DFT results

According to DFT (r2SCAN), Ir$_{3}$NiSc$_{4}$ (I4/mmm) has an E above hull of 3 meV per atom, a cohesive energy (E$_{coh}$) of 6.24 eV atom⁻¹, a total density of states (TDOS) at E$_{F}$ of 0.40 per eV per atom, a γ$_{band}$ of 7.52 mJ/(mol K²), a ρ of 10.33 g cm⁻³ and a DFT+SOC formation energy of -0.956 eV atom⁻¹. At the DFT (r2SCAN) level, AlGa$_{2}$Ti$_{3}$ (C2/c) shows an E above hull of 45 meV per atom, a cohesive energy (E$_{coh}$) of 4.35 eV atom⁻¹, a total density of states (TDOS) at E$_{F}$ of 0.42 per eV per atom, a γ$_{band}$ of 5.94 mJ/(mol K²) and a ρ of 5.43 g cm⁻³. According to r²SCAN+rVV10, zinc tungstate (ZnWO4) (C2/c) has a vibrational entropy at 50 K of 10.8 J/(mol K), a vibrational entropy at 100 K of 34.8 J/(mol K), a vibrational entropy at 200 K of 82.2 J/(mol K), a vibrational entropy at 298 K of 121.8 J/(mol K), a vibrational entropy at 600 K of 209.4 J/(mol K) and a vibrational entropy at 1000 K of 281.4 J/(mol K). Experiment gives ZnWO4 (monoclinic, P2/c) a standard entropy of 130.1 J/(mol K) (298 K). At the PET-MAD, harmonic, at constant volume, on a structure that the potential relaxed and DFT didn't level, YBiIrSe5 (P21/m) shows a MLIP harmonic C$_{V}$(298 K) of 191.2 J/(mol K). At the DFT (r2SCAN) level, AlCuIrTi (F$\bar{4}$3m) shows an E above hull of 8 meV per atom, a cohesive energy (E$_{coh}$) of 5.54 eV atom⁻¹, a total density of states (TDOS) at E$_{F}$ of 0.84 per eV per atom, a γ$_{band}$ of 7.88 mJ/(mol K²), a ρ of 9.86 g cm⁻³ and a DFT+SOC formation energy of -0.715 eV atom⁻¹. According to DFT (r2SCAN), Ga$_{2}$OSc$_{6}$ (Fm$\bar{3}$m) has an E above hull of 47 meV per atom, a cohesive energy (E$_{coh}$) of 4.68 eV atom⁻¹, a total density of states (TDOS) at E$_{F}$ of 0.73 per eV per atom, a γ$_{band}$ of 15.48 mJ/(mol K²) and a ρ of 4.21 g cm⁻³. At the DFT (r2SCAN) level, NbPd$_{14}$Zr (P4/mmm) shows an E above hull of 40 meV per atom, a cohesive energy (E$_{coh}$) of 4.71 eV atom⁻¹, a total density of states (TDOS) at E$_{F}$ of 0.85 per eV per atom, a γ$_{band}$ of 32.2 mJ/(mol K²) and a ρ of 11.34 g cm⁻³. According to r²SCAN+U, V5P6O24Te (P1) has an E above hull of 84 meV per atom, a total density of states (TDOS) at E$_{F}$ of 0.24 per eV per atom, a γ$_{band}$ of 20.2 mJ/(mol K²), a ρ of 3.61 g cm⁻³ and a DFT+SOC formation energy of -2.367 eV atom⁻¹. According to PBEsol+DMFT, B$_{2}$MoV (P$\bar{1}$) has a Sommerfeld coefficient of 5.328 mJ/(mol K²). According to PET-MAD, harmonic, at constant volume, on a structure that the potential relaxed and DFT didn't, La3Au5Si2 (Cm) has a MLIP harmonic C$_{V}$(298 K) of 241 J/(mol K). At the r²SCAN+rVV10 level, amorphous tin gallium indium oxide (Ga/(Sn+Ga+In) = 0.36, In/(Sn+Ga+In) = 0.21) (remark: a learned potential made the glass) shows a vibrational entropy (300 K) of 2.41 k_B per atom and a ZPVE of 68.1 meV per atom. According to PBEsol+DMFT, RuIr4Co3 (P4/mmm) has a Sommerfeld coefficient of 56.064 mJ/(mol K²).